Calculated properties

Crystal	Space group	Case	Functional	Remark	Result	lab value
BeZn₃Te₄	P4̄3m	+1.5% (111) biaxial strain	DFT (r2SCAN)	-	lowest ω_opt(Γ) (< 0 if imaginary) 60.57 cm⁻¹; average high-frequency dielectric constant 7.604; directionally averaged long-wavelength refractive index 2.757; ne − no -0.029	-
cadmium telluride	R3m	-	DFT (PBEsol)	-	lowest ω_opt(Γ) (< 0 if imaginary) 18.38 cm⁻¹	-
Hf₂SnSSe₅	Cm	+3% axial strain in the [010] direction	r2SCAN+D3(BJ)	-	lowest ω_opt(Γ) (< 0 if imaginary) 46.52 cm⁻¹	-
MoGeO₂	R3̄m	-	HSE12s	-	lowest ω_opt(Γ) (< 0 if imaginary) 86.38 cm⁻¹	-
Na₂TiCrS₄	P2/m	-	DFT (PBEsol)	doubtful	lowest ω_opt(Γ) (< 0 if imaginary) 70.19 cm⁻¹	-
FeSi-type RuGe	-	-1% axial strain in the [110] direction	DFT (r2SCAN)	-	lowest ω_opt(Γ) (< 0 if imaginary) 119.7 cm⁻¹	-
Sr2AuP	R-3m	-	DFT (PBEsol)	-	lowest ω_opt(Γ) (< 0 if imaginary) 67.12 cm⁻¹; average κL at 300 K 1.148 W/(m K); phonon thermal conductivity perpendicular to the c-axis at 300 K 1.220 W/(m K); c-axis component of the lattice thermal conductivity tensor at 300 K 1.005 W/(m K); directionally averaged lattice thermal conductivity at 300 K without isotope scattering 1.149 W/(m K)	-
La₃P₂Se	Immm	-	hybrid DFT (HSE06)	-	lowest ω_opt(Γ) (< 0 if imaginary) 93.01 cm⁻¹	-
BaPtAl₃	I4mm	-	DFT (PBEsol)	-	lowest ω_opt(Γ) (< 0 if imaginary) 83.38 cm⁻¹	-
TaMoS₃Te	P3m1	-	rVV10	-	lowest ω_opt(Γ) (< 0 if imaginary) 23.03 cm⁻¹	-
Te₄Sb₃AsBr₄	Cm	-	rVV10	-	lowest ω_opt(Γ) (< 0 if imaginary) 37.57 cm⁻¹	-
CsZn₄P₂As	P4/mmm	-	PBEsol+SOC	doubtful: differences from other cells or methods may come from unequal k-meshes, smearings or other settings	lowest ω_opt(Γ) (< 0 if imaginary) 15.49 cm⁻¹	-
Pd₄Au	Immm	-	EAM (force field)	-	lowest ω_opt(Γ) (< 0 if imaginary) 59.19 cm⁻¹	-
NiAs-type magnesium selenide	-	-	DFT (PBEsol)	-	lowest ω_opt(Γ) (< 0 if imaginary) 125.8 cm⁻¹; average high-frequency dielectric constant 6.713; directionally averaged long-wavelength refractive index 2.591; ne − no 0.000	MgSe (halite type, Fm-3m): refractive index 2.48 (at 589 nm); MgSe (rock-salt, Fm-3m): electronic permittivity 5.95
yttrium sulfide	C2/m	-	PET-OMat-S (machine-learned potential)	-	lowest ω_opt(Γ) (< 0 if imaginary) 79.03 cm⁻¹	-
Sc₂GaAl₃	R3̄m	-	DFT (PBEsol)	-	lowest ω_opt(Γ) (< 0 if imaginary) 111.4 cm⁻¹; basal-plane resistivity due to electron-phonon scattering at 300 K 20.39 μΩ-cm; phonon-induced electrical resistivity in the c direction at 300 K 19.63 μΩ-cm; electron-phonon mass enhancement parameter λ 0.270; electron mean free path λ (300 K) 7.669 nm	-
BaMnWO₆	P312	+1% axial strain in the [112̄0] direction	hybrid DFT (HSE06)	-	lowest ω_opt(Γ) (< 0 if imaginary) 72.53 cm⁻¹	-
InGa5Bi6	P3m1	-1% biaxial strain in the (0001) plane	DFT (PBEsol)	-	lowest ω_opt(Γ) (< 0 if imaginary) 17.71 cm⁻¹	-
Pd3In	Pm-3m	+1.5% biaxial strain in the (111) plane, other dimensions held	DFT (LDA)	-	lowest ω_opt(Γ) (< 0 if imaginary) 118.0 cm⁻¹	-
YAg2In4	P4/mmm	-	PET-MAD-S 1.6 (machine-learned potential)	-	lowest ω_opt(Γ) (< 0 if imaginary) 55.61 cm⁻¹	-
CaCu5-type SrPt₅	-	ε_biax = +2.4% in the (101̄0) plane, all other strains zero	hybrid DFT (HSE06)	-	lowest ω_opt(Γ) (< 0 if imaginary) 53.42 cm⁻¹	-
MgPb2SnSe4	C2/m	at 3 GPa	MACE-MPA-0 (machine-learned potential)	-	lowest ω_opt(Γ) (< 0 if imaginary) 45.63 cm⁻¹	-
MgHgSe₂	P4̄m2	+3.6% (001) biaxial strain	hybrid DFT (HSE06)	-	lowest ω_opt(Γ) (< 0 if imaginary) 47.63 cm⁻¹	-
TiSiC₂	P4̄m2	+2.4% axial strain in the [100] direction	DFT (r2SCAN)	-	lowest ω_opt(Γ) (< 0 if imaginary) 274.2 cm⁻¹; average κL at 300 K 97.55 W/(m K); phonon thermal conductivity perpendicular to the c-axis at 300 K 112.7 W/(m K); c-axis component of the lattice thermal conductivity tensor at 300 K 67.28 W/(m K); directionally averaged lattice thermal conductivity at 300 K without isotope scattering 107.9 W/(m K)	-